{"compound": "ScZrRuCu", "space_group": "F-43m", "method": "PBEsol", "lowest zone-center optical phonon frequency (negative if imaginary) [1/cm]": 121.0, "λ": 0.437, "electron MFP at 300 K [nm]": 5.241}
{"compound": "Rb₂CdP₂O₇", "space_group": "P2₁/c", "system": "neutral vacant Cd site (Va_Cd), in the cadmium-rich limit", "method": "r2SCAN", "formation energy of the unrelaxed defect [eV]": 7.14, "ΔM_tot [μB]": 2}